alpha-IrV was studied in DFT-LDA, where its unit cell volume (Z = 4) equals 104.9 Å³.

Within DFT-LDA, Ac2ZnPb (Fm-3m) is found to have a unit cell volume (16 atoms) of 491.3 Å³ and a volume per atom of 30.71 Å³.

Within r²SCAN-L, SnAl₄SiTe₂ (No. 82) is found to have a unit cell volume of 450.5 Å³ and a number of formula units Z of 2.

MgBeS4 (P21/c) was studied in PET-MAD-S 1.6 (machine-learned potential), where its unit cell volume (Z = 2) equals 197.4 Å³.